{"formula": "SnTiHfBa₃O₉", "sg": "P3m1, trigonal", "xc": "GGA-PBEsol", "unit cell volume [Å³]": 203.9, "number of formula units Z": 1}
{"formula": "Zr₂TeI₂", "sg": "R3m, rhombohedral", "xc": "rev-vdW-DF2", "unit cell volume (hexagonal axes) [Å³]": 420.2, "number of formula units Z": 3}
{"formula": "SrH₂CdO₂Cl₂", "sg": "P3m1, trigonal", "xc": "rev-vdW-DF2", "unit cell volume (Z = 1) [Å³]": 132.7, "volume per atom [Å³]": 16.59}
{"formula": "Al₃Pt₄Ti", "sg": "P4/mmm, tetragonal", "xc": "PET-OMat-S (machine-learned potential)", "unit cell volume [Å³]": 120.3, "number of atoms in the cell": 8}
{"formula": "B₇NSb₆", "sg": "I-4m2, tetragonal", "xc": "r²SCAN", "unit cell volume [Å³]": 455.4, "number of atoms in the cell": 28, "volume per atom [Å³]": 16.26}
{"formula": "Fe₂GeO₅", "sg": "Pnma, orthorhombic", "xc": "GGA-PBEsol", "unit cell volume (32 atoms) [Å³]": 391.7, "volume per atom [Å³]": 12.24}
{"formula": "IrB", "sg": "P-6m2", "xc": "LDA", "unit cell volume [Å³]": 21.15, "number of formula units Z": 1}
{"formula": "Ba2BN2H3", "sg": "Cm", "xc": "r²SCAN", "unit cell volume [Å³]": 252.0, "number of formula units Z": 2, "volume per atom [Å³]": 15.75}